According to r2SCAN+rVV10, C2/m Nb6C5(110) on Ibam Ba2ZnBi2(011) has a minimum interfacial distance of 2.01 Å and an interface dipole Δ of 0.01 eV.

At the r²SCAN level, Pr7Pt3 (space group P63mc) shows a phonon energy at which the cumulative resistivity at 77 K reaches 50% of its total of 7.2 meV.